Within r2SCAN+U shifted to the HSE06 gap, FeClF (No. 131) is found to have a refractive index for 589 nm light polarised normal to the c axis of 1.78 and an index of refraction for c-polarized light (589 nm) of 1.81.

Cs5SbO (Immm) was studied in r2SCAN+rVV10 shifted to the HSE06 gap, where its refractive index along the a axis at 589 nm equals 2.66, its refractive index for 589 nm light polarised parallel to the b-axis equals 3.15 and its index of refraction for c-polarized light (589 nm) equals 3.11.

Within r2SCAN shifted to the HSE06 gap, Lu6WO12 (No. 148) is found to have a refractive index for 589 nm light polarised normal to the c axis of 2.11 and an index of refraction for c-polarized light (589 nm) of 2.07.

Within r2SCAN shifted to the HSE06 gap, Fr3Ca2H7 (No. 139) is found to have a refractive index for 589 nm light polarised normal to the c axis of 1.86 and an index of refraction for c-polarized light (589 nm) of 1.85.

Within r2SCAN shifted to the HSE06 gap, Na3Y2(BO3)3 (No. 38) is found to have a refractive index along the a axis at 589 nm of 1.72, a refractive index for 589 nm light polarised parallel to the b-axis of 1.73 and an index of refraction for c-polarized light (589 nm) of 1.71.

Within r2SCAN+rVV10 shifted to the HSE06 gap, C6H5Cl2N (No. 14) is found to have a refractive index for 589 nm light polarised parallel to the b-axis of 1.64, a refractive index at 589 nm for light polarized almost perpendicular to the bc plane of 1.91 and a refractive index (589 nm, 3° from c) of 2.08.

Within r2SCAN shifted to the HSE06 gap, LiAuF2 (No. 166) is found to have a refractive index for 589 nm light polarised normal to the c axis of 2.67 and an index of refraction for c-polarized light (589 nm) of 1.95.

CuIn4AlSe8 (P-42m) was studied in r2SCAN+rVV10 shifted to the HSE06 gap, where its refractive index for 589 nm light polarised normal to the c axis equals 2.85 and its index of refraction for c-polarized light (589 nm) equals 3.02.

Within r2SCAN+rVV10 shifted to the HSE06 gap, SrAgPaS4 (No. 74) is found to have a refractive index along the a axis at 589 nm of 3.41, a refractive index for 589 nm light polarised parallel to the b-axis of 2.84 and an index of refraction for c-polarized light (589 nm) of 3.16.

Ca2PdF6 (No. 64) was studied in r2SCAN shifted to the HSE06 gap, where its refractive index along the a axis at 589 nm equals 1.62, its refractive index for 589 nm light polarised parallel to the b-axis equals 1.56 and its index of refraction for c-polarized light (589 nm) equals 1.56.

Cs2CdI3Cl (No. 71) was studied in r2SCAN+rVV10 shifted to the HSE06 gap, where its refractive index along the a axis at 589 nm equals 1.89, its refractive index for 589 nm light polarised parallel to the b-axis equals 1.99 and its index of refraction for c-polarized light (589 nm) equals 2.00.

Cs8Bi2Te (No. 71) was studied in r2SCAN shifted to the HSE06 gap + SOC, where its refractive index along the a axis at 589 nm equals 3.08, its refractive index for 589 nm light polarised parallel to the b-axis equals 3.29 and its index of refraction for c-polarized light (589 nm) equals 2.95.